First-principles data

DFT-PBEsol run on SrCaAgP in F-43m finished: longitudinal speed of sound in a polycrystal = 4.300 km/s, transverse speed of sound in a polycrystal = 2.449 km/s, elastic Debye temperature = 281.0 K
PET-OMat-S (machine-learned potential) run on Mg₄La₄CdAg₃In₄ in P4̄3m finished: longitudinal speed of sound in a polycrystal = 3.381 km/s, transverse speed of sound in a polycrystal = 1.623 km/s, elastic Debye temperature = 184.5 K